Simulation summary

dielectric-dependent PBE0 run on amorphous La1O0.91N0.39 on InGaAs2 (remark: a learned potential made the glass; this method failed its lab check) finished: calculated insulator gap = 2.799 eV
dielectric-dependent PBE0 run on interface between amorphous Hf₀.₆Ta₀.₄O₂.₂ and InP (remark: a learned potential made the glass; this method failed its lab check) finished: calculated insulator gap = 5.910 eV
dielectric-dependent PBE0 run on interface between amorphous Al₀.₈Zr₀.₂O₁.₆ and Ge₇Sn (remark: a learned potential made the glass; this method failed its lab check) finished: calculated insulator gap = 6.919 eV
dielectric-dependent PBE0 run on interface between amorphous Si₀.₈Y₀.₂O₁.₉ and GaN (remark: a learned potential made the glass) finished: calculated insulator gap = 8.545 eV